Computed values

According to r2SCAN+rVV10, NaAg2Sb (I-42d) has a unit cell volume of 426.1 Å³ and a number of atoms in the cell of 16.
According to PET-OMat-S+D3(BJ) (machine-learned potential), wurtzite ZnTe (P6₃mc, hexagonal) has a unit cell volume (Z = 2) of 112.9 Å³.
According to PET-OMAD-S (machine-learned potential), ordered Ga₀.₆Al₀.₄P₀.₂Sb₀.₈ (Imm2, orthorhombic) has a unit cell volume (20 atoms) of 536.9 Å³.
At the WC level, Cu3Au-type PtCu₃ shows a unit cell volume (Z = 1) of 50.02 Å³.
At the DFT (PBEsol) level, Ni5Rh4 (I4/mmm) shows a unit cell volume (18 atoms) of 214.7 Å³.
At the DFT (PBE) level, VBe₁₂ (I4/mmm, tetragonal) shows a unit cell volume of 215.8 Å³, a number of atoms in the cell of 26 and a volume per atom of 8.300 Å³.
At the r2SCAN+U level, FeV2O6 (C2/c) shows a unit cell volume of 490.7 Å³ and a number of formula units Z of 4.
At the r2SCAN+rVV10 level, La₂MgN₂I₂ (I4/mmm, tetragonal) shows a unit cell volume (14 atoms) of 336.4 Å³ and a volume per atom of 24.03 Å³.
At the DFT (PBEsol) level, Al₂Ru (P4/mmm, tetragonal) shows a unit cell volume (Z = 2) of 82.94 Å³.
According to PBE+D3(BJ), BiSbTe (P3m1, trigonal) has a unit cell volume (9 atoms) of 290.5 Å³ and a volume per atom of 32.28 Å³.
At the DFT (PBEsol) level, Mg₄NiTl (I422, tetragonal) shows a unit cell volume of 239.8 Å³ and a number of formula units Z of 2.
At the DFT (PBEsol) level, SrHOCl (P3m1, trigonal) shows a unit cell volume of 72.01 Å³, a number of formula units Z of 1 and a volume per atom of 18.00 Å³.
According to SevenNet-0 (machine-learned potential), rock-salt RbCl (Fm-3m) has a unit cell volume of 302.5 Å³ and a number of formula units Z of 4.
According to r2SCAN meta-GGA, Mg₂SnSiN₄ (Pc, monoclinic) has a unit cell volume of 195.2 Å³ and a number of formula units Z of 2.
According to DFT (PBEsol), Hf₄CN₃ (Cmmm, orthorhombic) has a unit cell volume of 186.7 Å³ and a number of formula units Z of 2.
According to r2SCAN meta-GGA, CaLa₂Si₂Te₂ (R3̄m, rhombohedral) has a unit cell volume (hexagonal axes) of 590.5 Å³ and a number of formula units Z of 3.
According to r2SCAN meta-GGA, NaPmS2 (R-3m) has a unit cell volume (hexagonal axes, Z = 3) of 288.7 Å³.
At the SevenNet-l3i5 (machine-learned potential) level, ZrSnS₄ (Imma, orthorhombic) shows a unit cell volume (Z = 4) of 586.6 Å³ and a volume per atom of 24.44 Å³.
At the PET-OMat-S (machine-learned potential) level, Ga₆AlN₃As₄ (R3m, rhombohedral) shows a unit cell volume (hexagonal axes) of 766.5 Å³, a number of atoms in the cell of 42 and a volume per atom of 18.25 Å³.
At the r2SCAN meta-GGA level, SiC₃ (C2/m, monoclinic) shows a unit cell volume of 265.6 Å³, a number of formula units Z of 4 and a volume per atom of 16.60 Å³.
At the rev-vdW-DF2 level, Nb6SnIr (Pm-3) shows a unit cell volume (Z = 1) of 143.7 Å³.
According to r2SCAN meta-GGA, Pb₂ThS₄ (I4̄2d, tetragonal) has a unit cell volume (28 atoms) of 676.2 Å³.
According to r2SCAN+rVV10, CuVN₂ (I4̄2d, tetragonal) has a unit cell volume of 172.3 Å³, a number of formula units Z of 4 and a volume per atom of 10.77 Å³.
According to PET-OMAD-S+D3(BJ) (machine-learned potential), YGaAl₂N₄ (P4̄2m, tetragonal) has a unit cell volume (Z = 1) of 97.31 Å³.
According to PET-OMat-S (machine-learned potential), Li2TaNbO6 (R3) has a unit cell volume (hexagonal axes) of 327.9 Å³, a number of formula units Z of 3 and a volume per atom of 10.93 Å³.
According to r2SCAN meta-GGA, Sc₂NiAl (P4/mmm, tetragonal) has a unit cell volume of 69.89 Å³ and a number of formula units Z of 1.
According to DFT (PBEsol), Sn₂SbI (P6̄m2, hexagonal) has a unit cell volume of 130.9 Å³, a number of atoms in the cell of 4 and a volume per atom of 32.72 Å³.
At the PBE+D3(BJ) level, MgSnO₂ (Pm, monoclinic) shows a unit cell volume of 203.5 Å³, a number of atoms in the cell of 12 and a volume per atom of 16.96 Å³.
At the r2SCAN+U level, CsO₃ (P2₁/c, monoclinic) shows a unit cell volume of 327.2 Å³ and a number of atoms in the cell of 16.
According to r2SCAN meta-GGA, Sc5GaTe4 (I4/m) has a unit cell volume (Z = 2) of 496.0 Å³.
According to HSE06 hybrid DFT, KBS₂ (R3̄c, rhombohedral) has a unit cell volume (hexagonal axes) of 1844 Å³ and a number of formula units Z of 18.
At the MACE-MPA-0 (machine-learned potential) level, Mn₅Co₃Pt₂ (P4/mmm, tetragonal) shows a unit cell volume (Z = 1) of 131.8 Å³ and a volume per atom of 13.18 Å³.